Simulation summary

When F-43m YPtSb(110) on F-43m ThNiSn(110) is calculated with r²SCAN+rVV10, the work of separation is 3.13 J/m2, the shortest nearest-neighbor distance across the interface is 2.83 Å and the interfacial dipole is 0.415 eV. When a fcc Pd(111)/hexagonal ZnS(0001)A [4H polytype] stack is calculated with r²SCAN+rVV10 (remark: this method failed a lab check: work of separation), the work of separation is 2.08 J/m2. When Pbca HfO2(001) on Ia-3 In2O3(100) is calculated with r²SCAN+rVV10, the work of separation is 1.87 J/m2, the shortest nearest-neighbor distance across the interface is 2.06 Å and the interfacial dipole is -0.141 eV. When a fcc Ag(100)/cubic TaN(100) stack is calculated with r²SCAN+rVV10, the work of separation is 1.56 J/m2, the shortest nearest-neighbor distance across the interface is 2.41 Å and the work function difference (Ag minus TaN) is 1.16 eV. We ran r²SCAN+rVV10 on P-3m1 Ho2O2Se(0001) on P63/mmc MoS2(0001) and found that its work of separation is 0.364 J/m2, its shortest nearest-neighbor distance across the interface is 3.06 Å and its interfacial dipole is -0.0546 eV. We ran r²SCAN+rVV10 on a cubic YSb(100)/rhombohedral CaCN$_{2}$(01$\bar{1}$2) stack (remark: this method failed a lab check: work of separation) and found that its work of separation is 0.617 J/m2. When a cubic LaTe(100)/β-W(100) stack is calculated with r²SCAN+rVV10, the work of separation is 2.10 J/m2, the shortest nearest-neighbor distance across the interface is 2.84 Å and the work function difference (LaTe minus W) is -2.21 eV. We ran r²SCAN+rVV10 on BL LuOBr and found that its work of separation is 0.277 J/m2, its interlayer shear stiffness is 20.2 GPa/nm and its gap between the layers' outermost nuclei is 2.84 Å. We ran r²SCAN+rVV10 on an orthorhombic PtGe$_{2}$(101)/cubic CoSi$_{2}$(111) stack and found that its work of separation is 2.46 J/m2 and its shortest nearest-neighbor distance across the interface is 2.37 Å.